First-principles data

compound & space group & system & theory & remark & wire-grid polarisation extinction ratio for 248 nm light [dB] \\
\hline
bismuth oxyselenide & I4/mmm & gap: HSE06, wavelength: 248, period: 100, width: 30, height: 150 & an index that was given by hand & a lower bound, with an index that was given by hand & 66.1 \\